Computed values

1. Ni2RhB (space group Cmcm): DFT (r2SCAN) interband ε2 (0.5 eV) 131, interband ε2 (0.75 eV) 85, interband ε2 (1 eV) 58, interband ε2 (1.25 eV) 48, interband ε2 (1.5 eV) 35, interband ε2 (2 eV) 20
2. barium ditelluride (BaTe2) (space group #140), point defect O_Te, in the growth that favours it most: r2SCAN+rVV10 with HSE06 band edges formation energy with Fermi level at valence band top (charge 0) 1.63 eV, formation energy with Fermi level at valence band top (charge -1) 2.59 eV, formation energy with Fermi level at valence band top (charge -2) 3.25 eV
3. La4YMg2 (space group #166): DFT (r2SCAN) resistivity times mean free path along worst axis 28.3 ×10⁻¹⁶ Ω m²
4. TmRh3C (space group Pm-3m), holes: r2SCAN + spin-orbit coupling (remark: The undoped crystal's own electrons and holes change the coefficient by 10 μV/K or more up to 10²⁰ per cm³ at 300 K, up to 10²¹ at 600 K and up to 10²¹ at 900 K, and the second set's often at heavier doping and lower temperature too. Those values, of which some even have their sign reversed, hang on the overlap, and on giving electrons and holes the same relaxation time. r2SCAN can close a real gap. In the DFT code and without spin-orbit coupling, HSE06 gives these bands no gap) Seebeck coefficient at 900 K (doping 1e+18 per cm³) 2 μV/K, Seebeck coefficient at 900 K (doping 1e+19 per cm³) 2 μV/K, Seebeck coefficient at 900 K (doping 1e+20 per cm³) 6 μV/K, Seebeck coefficient at 900 K (doping 1e+21 per cm³) 49 μV/K
5. C11H15N5O3 (space group #2): r2SCAN+rVV10 mean electron effective mass 10.00 electron masses
6. MgIrO4 (space group P21/c): a learned potential, on slabs that it relaxed and DFT didn't mean surface energy of the equilibrium shape, from slabs that a learned potential relaxed and DFT didn't 1.265 J/m², share of the equilibrium shape on its main form of face, from slabs that a learned potential relaxed and DFT didn't 53 %, flatness of the equilibrium shape, from slabs that a learned potential relaxed and DFT didn't 1.03, elongation of the equilibrium shape, from slabs that a learned potential relaxed and DFT didn't 1.43, sphericity of the equilibrium shape, from slabs that a learned potential relaxed and DFT didn't 0.90
7. Sn2TeS6 (space group #162): hybrid DFT (HSE06) electronic permittivity 8.66, refractive index 2.94, birefringence 0.902, reflectance below the gap 0.243, electronic polarisability 36.7 Å³ per formula unit
8. ScIr2Al (space group #123): DFT (r2SCAN) colour CIELAB (L*) 79, colour CIELAB (a*) -5, colour CIELAB (b*) 10, colour CIELAB (C*) 11
9. rhombohedral Bi3Se4(0001) on 1:2 ordered perovskite Ba3MgNb2O9(0001): r2SCAN+rVV10 (remark: this method failed a lab check: work of separation) work of separation 0.40 J/m²
10. Li8TaO6 (space group #2): hybrid DFT (HSE06) computed least direct gap 1.80 eV
11. ZrIr2Pd (space group #123): DFT (r2SCAN) wavelength (dip in reflectance) 620 nm, reflectance (dip in reflectance) 49 %
12. MnAl5 (space group #189): PBEsol+DMFT computed band gap 0.0 eV
13. Mg2NiO3 (space group #71): r2SCAN+U net magnetic moment 0.0 μB per atom
14. Li8Nb2O9 (space group #2), point defect F_O, site 2i at 0.02 0.36 0.86: r2SCAN with HSE06 band edges (remark: further charges may be stable) zero phonon line (hole capture at charge 0) 3.97 eV, relaxation energy (hole capture at charge 0) 1.11 eV, mean phonon energy (hole capture at charge 0) 84 meV, lower bound on the Huang Rhys factor (hole capture at charge 0) 13.3, emission peak if radiative (hole capture at charge 0) 2.85 eV
15. KPH (space group P1), +1.5% uniaxial strain along [100]: TASK computed band gap 3.8 eV
16. TiPd6Au2 (space group C2/m): DFT (r2SCAN) resistivity times mean free path along worst axis 23.0 ×10⁻¹⁶ Ω m²